Calculated properties

r²SCAN gives Sr5ZnGa4 (P4/mmm) a CIELAB lightness of 82, an a* (CIELAB colour) of 2, a CIELAB b* (+ yellow, − blue) of 0.00 and a CIELAB chroma C* of 2. r²SCAN gives ZnTcF6 (P-31c) a magnetization M of 0.00 μ_B/atom. r2SCAN+rVV10 shifted to the HSE06 gap gives BaCdCl4 (P4/nbm) a lowest photon energy with direct absorption coefficient α_dir ≥ 1 μm⁻¹ of 5.47 eV, a calculated absorption onset relative to the band gap of 0.02 eV, a lowest photon energy with direct absorption coefficient α_dir ≥ 10 μm⁻¹ of 5.98 eV, a 589 nm absorption coefficient due to k-conserving transitions of 0.00 per μm and an ideal solar cell efficiency η (thickness L = 0.5 μm, direct absorption) of 0.0 %. r²SCAN predicts that CrPt8Cu2 (C2/m) has a Cr 3d contribution to N(EF) in states per eV per Cr atom of 1.27, a Pt 5d contribution to N(EF) in states per eV per Pt atom of 0.88 and a Cu 3d contribution to N(EF) in states per eV per Cu atom of 0.28. r2SCAN+rVV10 gives C6H6N4O3Pb (P-1) an elastic constant C24 of 6.4 GPa, an elastic constant C25 of -1.2 GPa, an elastic constant C26 of 12.9 GPa, an elastic constant C34 of 2.5 GPa, an elastic constant C35 of -1.3 GPa and an elastic constant C36 of 1.0 GPa. r²SCAN predicts that Ni6MoSc (Pmm2) has a bare conduction-electron plasma energy Ep of 3.08 eV, a lowest principal unscreened plasma frequency of 2.94 eV, a lowest plasmon excitation energy of 9.76 eV, a LSPR quality factor −ε′/ε″ (λ = 633 nm) of 0.11, a fraction of incident sunlight absorbed by an opaque specimen of 37 % and a T_lum (film thickness 10 nm) of 15 %. BLYP predicts that KTlPbI4 (Cm) has a ΔHf of -1.01 eV per atom. r²SCAN gives CrTiN2 (R-3m) a number of electrons in occupied 3d states per Cr atom of 4.4, a band center ε_3d − EF of occupied Cr states of -3.48 eV, a number of electrons in occupied 3d states per Ti atom of 2.4, a band center ε_3d − EF of occupied Ti states of -4.30 eV, a number of electrons in occupied 2p states per N atom of 4.2 and a band center ε_2p − EF of occupied N states of -5.53 eV. r2SCAN+U predicts that NpFr2F6 (P-3m1) has a volume magnetization μ0M of 0.18 T. r²SCAN predicts that Bi2ZnZr3Hf3 (P-62m) has a shear elastic modulus of 62.0 GPa, a tensile modulus of 157 GPa, a Poisson coefficient of 0.27, a mass per unit volume of 10.7 g/cm3, a bulk modulus of 111 GPa and a universal anisotropy of 0.14. r²SCAN gives La5Ge3F (I4/mcm) a ΔHf of -1.36 eV per atom. r²SCAN gives ZnRh4Hf5 (P4/mmm) a bandwidth of hyperbolic dispersion of 0.00 eV and an interband ε2 averaged over 800–2500 nm of 32. r²SCAN predicts that FePdSb6 (C2/m) has a ΔHf of -0.14 eV per atom. r2SCAN, harmonic predicts that CdHf4C3 (P6_3/mmc) has a maximum phonon frequency (r2SCAN) of 679 cm^-1, a r2SCAN frequency of the softest cell-doubling mode (imaginary shown as negative) of 17 cm^-1, a r2SCAN first phonon gap ω_top/ω_bottom (no gap = 1) of 2 and a CV per unit volume at 298 K (r²SCAN, harmonic) of 2.217 MJ/(m³·K). LDA gives AlInSe2 (P-1) a me* of 0.27 m0. HSE06 predicts that O on As's site in In4As3P (P-43m) has a transition level ε(0/1+) measured from the VBM of 0.65 eV and a transition level ε(0/1+) measured down from the CBM of 0.00 eV. r2SCAN+rVV10 predicts that In2BaP2 (P2_1/m) (remark: without LO-TO splitting) has a top zone-centre optical mode of 291 cm^-1. r²SCAN gives Lu2O2Se (P63/mmc) a magnitude of e²qQ/h at the O site of 1.19 MHz, a highest NQR transition frequency for O of 0.357 MHz, a Vzz(Se) of 6.72 ×10²¹ V/m² and a selenium electric field gradient (EFG) asymmetry parameter of 0.00. r²SCAN predicts that the (100) facet of AlHf2 (I4/mcm) (terminated by a half layer of Al, with Hf beneath) has a surface energy per unit area of 2.17 J/m^2. r²SCAN gives Ca2C2H (C2/c) a wavelength of the reflectance dip of 410 nm and a reflectivity at the dip wavelength of 8 %. r2SCAN+rVV10 shifted to the HSE06 gap gives CdLiFrTe2 (I-4m2) an ordinary-ray index of refraction at a wavelength of 589 nm of 2.63 and a refractive index nc at 589 nm of 2.60. AM05 gives Zn3PbSe3Te (Pmm2) a calculated energy band gap of 1.28 eV. r2SCAN+rVV10 predicts that Sr2Cu3O5 (Cmmm) (remark: the crystal is unstable) has an energy released on reaction with solid magnesium of 4.51 eV per Mg atom. r2SCAN+U predicts that Zr3VF15 (R-3c) has a bulk modulus K of 108 GPa. r2SCAN+rVV10 predicts that the (001) facet of PdBa8O2 (C2/m) (O-terminated, with Ba beneath) has a directionally averaged tensile surface stress of -0.3 N/m. r2SCAN+rVV10 gives PaNaK2Br8 (P2/m) a ΔHf of -1.68 eV per atom. r²SCAN predicts that Mg11Rh2 (I-43m) has a Vzz(Rh) of 0.62 ×10²¹ V/m² and a rhodium electric field gradient (EFG) asymmetry parameter of 0.00. r²SCAN predicts that Al9Ni (P4/mmm) has a r2SCAN resistivity of a square wire of width 8 nm at room temperature of 9.4 μΩ-cm. r²SCAN gives Sn3Ni12Mo (P4/mmm) a volume magnetization μ0M of 0.040 T and a Fermi-level spin polarization of 29 %. r²SCAN gives Ni5Sc6 (Immm) a CIELAB lightness of 68, an a* (CIELAB colour) of 3, a CIELAB b* (+ yellow, − blue) of 0.00 and a CIELAB chroma C* of 3. r2SCAN + spin-orbit coupling predicts that HfNi9Ga2 (P4/mmm) has a μ_orb of Hf (spins ∥ c) of -0.002 μB and a hafnium orbital moment m_orb for S ∥ a of -0.002 μB. HSE06 predicts that the (100) facet of Pd6Pt2V (Fmmm) (3.8 Å thin film) (remark: doubtful: it includes the strain energy of another functional's geometry) has a surface energy per unit area of 1.60 J/m^2.